CuFe2O2(PO4)2 (space group P21/c) was studied in r2SCAN+U, where its largest spin moment within a sphere equals 3.79 μB and its best other order less best altermagnet equals -6.5 meV per magnetic atom.

EuAg2SnS4 (space group I222) was studied in DFT-r2SCAN, where its largest spin moment within a sphere equals 6.90 μB.